Computed values

- Mo3TaSe6Te2 (Cm, No. 8), +1% [100] uniaxial strain: r2SCAN+D3(BJ) longest distance from Mo to its first shell of neighbours 2.728 Å, mean transverse strain -0.098 %